First-principles data

## TiPtZn2 [Fm-3m], (100) surface
DFT (LDA) results
surface energy σ: 1.76 J/m2

## rhombohedral Mo6SbS8(01-12) surface [R-3], S-terminated, with half a plane of S and Mo beneath
DFT-r2SCAN results
surface energy σ: 0.50 J/m2

## orthorhombic AuAg2(100) surface [Immm], 8.5 Å thick film
SevenNet-0 (machine-learned potential) results
surface energy σ: 0.85 J/m2

## triclinic Pr2Mn3Sb4S12(-131) surface [P-1], S-terminated, with PrSb beneath
DFT-r2SCAN results
surface energy σ: 0.32 J/m2

## tetragonal Re4Al3(105) surface [I4/mmm]
DFT-r2SCAN results
surface energy σ: 2.26 J/m2

## tetragonal HfVSi(111) surface [P4/nmm]
DFT-r2SCAN results
surface energy σ: 2.41 J/m2

## AgCu2MnSe4 [I-42m], (001) surface, ending in half a plane of Cu over 2 Se
DFT-r2SCAN results
surface energy σ: 0.34 J/m2

## monoclinic Cs2BeO2(010) surface [P21/c]
DFT-r2SCAN results
surface energy σ: 0.20 J/m2

## monoclinic tantalum diarsenide (TaAs2) [C2/m], (40-1)-oriented surface
r2SCAN+rVV10 results
surface energy σ: 1.69 J/m2

## tetragonal BaPdGa6(111) surface [P4/mmm]
DFT-r2SCAN results
surface energy σ: 0.89 J/m2

## rhombohedral beryllium silicon nitride (BeSiN2) [R32], (01-11)-oriented surface
DFT-r2SCAN results
surface energy σ: 1.78 J/m2

## orthorhombic Ca2PdZn2(001) surface [Immm], Ca-terminated, with PdZn2 beneath
DFT-r2SCAN results
surface energy σ: 0.63 J/m2